DFT results

- Ba2Au4Ge5 (Fmmm): r²SCAN electron occupation of the 5p subshell per barium atom 6.0, mean energy of the filled barium 5p states measured from the Fermi level -13.79 eV, electron occupation of the 5d subshell per gold atom 9.6, mean energy of the filled gold 5d states measured from the Fermi level -5.05 eV, electron occupation of the 4s subshell per germanium atom 1.7, mean energy of the filled germanium 4s states measured from the Fermi level -8.17 eV